OFR2 gives Pd<sub>4</sub>SnSb (P4mm, tetragonal) (lattice parameters set to Ag<sub>4</sub>SnSb values) a density of states within about 0.2 eV of the Fermi level of 0.512 states/eV per atom.
r2SCAN+rVV10 with HSE06 band edges predicts that the R-3m RbLaSe<sub>2</sub>(10-14)/P-4m2 InGaP<sub>2</sub>(112) [zincblende (110)] heterojunction has a valence offset (film less substrate) of -0.99 eV and a conduction offset (film less substrate) of 0.10 eV.
r2SCAN meta-GGA gives Sr<sub>5</sub>Ge<sub>3</sub>F (I4/mcm, tetragonal) a net moment of 0.1 μB/atom.
r2SCAN meta-GGA gives LaIr<sub>2</sub>Zn<sub>9</sub> (I4<sub>1</sub>/amd, tetragonal) a volume of 16 Å³/atom.
r2SCAN meta-GGA predicts that VW<sub>2</sub> (I4/mmm, tetragonal) has an electrons per atom (filled shells, V 3d) of 3.9, a band centre from the Fermi level (filled shells, V 3d) of -1.71 eV, an electrons per atom (filled shells, W 5d) of 5.0 and a band centre from the Fermi level (filled shells, W 5d) of -2.48 eV.
r2SCAN meta-GGA predicts that Mg<sub>2</sub>Rh<sub>3</sub>P (R-3m, rhombohedral) has a volume of 15 Å³/atom.
r2SCAN meta-GGA predicts that Sc<sub>3</sub>MnPd<sub>2</sub> (Pmmm, orthorhombic) has a mean Bader charge (Sc) of 1.49 e, a mean Bader charge (Mn) of -1.18 e and a mean Bader charge (Pd) of -1.65 e.
r2SCAN+rVV10 gives US2I2 (C2/m) a band centre from the valence band top (filled shells, I 5p) of -2.18 eV.